{"compound": "orthorhombic In₄SnTe₇", "space_group": "No. 31", "method": "AMSET without the carriers' screening of phonons (r2SCAN's bands fitted to HSE06's, with spin-orbit coupling)", "polar optical phonon (POP) fraction of intrinsic electron scattering at 300 K [%]": 94, "AMSET n-type PF_best/PF_worst at 300 K and the optimal doping for the best axis": 4.1, "maximum n-type power factor along the best axis at 300 K (AMSET) [μW/(cm K²)]": 6.6, "electrical conductivity at an electron concentration of 10¹⁹ cm⁻³ and 300 K (AMSET) [S/cm]": 73, "AMSET-calculated mobility at 300 K for an electron concentration of 10¹⁹ cm⁻³ [cm²/Vs]": 46}